Calculations on Y₂SbTe [#123] with PBEsol yield a cell volume of 113.4 Å³ and a number of atoms in the cell of 4.
Calculations on CdAg₃ [#187] with HSE06 yield a cell volume of 74.07 Å³ and a number of formula units Z of 1.
With sX-LDA, we obtain for PbCdSe₂ [#59] a cell volume (8 atoms) of 227.4 Å³.
Calculations on RbCrCl3 [I4/mcm] with r2SCAN+U yield a cell volume of 509.6 Å³ and a number of atoms in the cell of 20.
Calculations on iron [#225] with PBEsol (remark: doubtful) yield a cell volume (4 atoms) of 39.42 Å³.
Calculations on cobalt triantimonide [#204] with optB88-vdW yield a cell volume (Z = 8) of 762.2 Å³.
With PBEsol, we obtain for HfTa₃Ga₂N₂ [#156] a cell volume of 111.5 Å³, a number of formula units Z of 1 and a volume per atom of 13.93 Å³.
With rSCAN, we obtain for NbIrSi [#216] a cell volume of 206.8 Å³, a number of atoms in the cell of 12 and a volume per atom of 17.24 Å³.
With LDA, we obtain for Ga₃AlSb₃As [#6] a cell volume (8 atoms) of 212.5 Å³.
Calculations on Ni₃Ag₄ [#139] with MACE-MPA-0 (machine-learned potential) yield a cell volume (14 atoms) of 209.8 Å³.
With optB86b-vdW, we obtain for GaOF [#62] a cell volume (Z = 4) of 139.1 Å³ and a volume per atom of 11.59 Å³.
Calculations on CsPbI₂Br [#62] with revTPSS yield a cell volume (Z = 4) of 927.2 Å³.
Calculations on TmMn₆Ga₂Sn₄ [#191] with PBE yield a cell volume of 218.5 Å³ and a number of formula units Z of 1.
Calculations on Sr₃OS₂ [#164] with PBEsol yield a cell volume of 137.8 Å³ and a number of formula units Z of 1.
Calculations on Lu₂Ir₅B₄ [#69] with r2SCAN yield a cell volume of 593.1 Å³ and a number of atoms in the cell of 44.
With PBEsol, we obtain for SnGe2SeTeS [Cm] a cell volume of 581.8 Å³, a number of atoms in the cell of 24 and a volume per atom of 24.24 Å³.
With rev-vdW-DF2, we obtain for L12 LuPt₃ [#221] a cell volume (4 atoms) of 66.84 Å³.
Calculations on KLaO₂ [#166] with PET-MAD-S 1.6 (machine-learned potential) yield a cell volume (hexagonal axes, Z = 3) of 222.4 Å³.
With r2SCAN, we obtain for ScCu2Tl [Fm-3m] a cell volume of 263.2 Å³ and a number of formula units Z of 4.
With r2SCAN, we obtain for PdNiGe4 [R-3m] a cell volume (hexagonal axes, 18 atoms) of 300.6 Å³ and a volume per atom of 16.70 Å³.
Calculations on KNa5As2 [Immm] with BEEF-vdW yield a cell volume of 510.7 Å³, a number of formula units Z of 2 and a volume per atom of 31.92 Å³.
Calculations on GeSi₃₁ [#217] with r2SCAN yield a cell volume (Z = 2) of 1295 Å³.
Calculations on AlInP2 [P-4m2] with PBEsol yield a cell volume (4 atoms) of 91.01 Å³.
With PET-MAD-S 1.6 (machine-learned potential), we obtain for GaScAl₃N₅ [#1] a cell volume of 113.6 Å³ and a number of formula units Z of 1.